DFT results

| Compound | Symmetry | Method | Unit cell volume (Z = 4) [Å³] |
|---|---|---|---|
| Li2SiO3 | Cmc21 | DFT-r2SCAN | 234.5 |